First-principles data

SnO2 [#154] by PBEsol -> unit cell volume (9 atoms) 148.0 Å³